First-principles data

At the PBEsol level, NbW2Mo in #35 shows a volume of the unit cell of 127.9 Å³, a number of atoms in the cell of 8 and a volume per atom of 15.99 Å³.
At the rev-vdW-DF2 level, In2GaS4 in P21/m shows a volume of the unit cell of 297.9 Å³, a number of atoms in the cell of 14 and a volume per atom of 21.28 Å³.